a learned potential, harmonic, on a structure that the potential relaxed and DFT didn't run on Be₆B₂O₉ in P1 finished: upper edge divided by lower edge of the lowest-frequency gap in the phonon spectrum computed with a machine-learning force field (1 without a gap) = 1, MLIP zero-point energy E_ZPE = 124.9 meV per atom, vibrational entropy at 298 K by a learned potential = 109 J/(mol K)
DFT (PBEsol) run on rock-salt MgSe in Fm-3m finished: average linear thermal expansion coefficient at 300 K = 16.76 ppm/K, average Grüneisen parameter at 300 K = 1.706, heat capacity at constant pressure (300 K) = 48.24 J/(mol K), entropy at 298.15 K = 66.22 J/(mol K); vs experiment: heat capacity 47.98 J/(mol K) (rock salt, 298 K), standard entropy 62.76 J/(mol K) (rock salt, 298 K)